According to r2SCAN meta-GGA, Th6Mn23-type Y₆Fe₂₃ has a plasma frequency of 2.42 eV, a Fermi-surface rms average of vF of 3.14 ×10⁵ m/s, a λ × ρ0 of 33.8 ×10⁻¹⁶ Ω m² and a spin polarization P of the electric current of 85 %.